1. Ti₂AgPdGa₂ [#187]: vdW-DF3-opt1 DOS near E_F (about ±0.2 eV) 0.754 states/eV per atom
2. La₃BeTiS₇ [#173]: HSE06, on the structure from r2SCAN high-frequency dielectric constant (HSE06) 6.49
3. CuZn₂AlS₄ [#121], neutral S vacancy (V_S), under sulfur-rich conditions: DFT (r2SCAN) formation energy E_f 3.88 eV
4. La₂NiAu₃Sn₄ [#115]: DFT (r2SCAN) partial DOS of La 5d states at E_F per eV and La atom 0.75, partial DOS of La 4f states at E_F per eV and La atom 0.12, partial DOS of Ni 3d states at E_F per eV and Ni atom 0.74, partial DOS of Au 5d states at E_F per eV and Au atom 0.10, partial DOS of Sn 5s states at E_F per eV and Sn atom 0.065, partial DOS of Sn 5p states at E_F per eV and Sn atom 0.37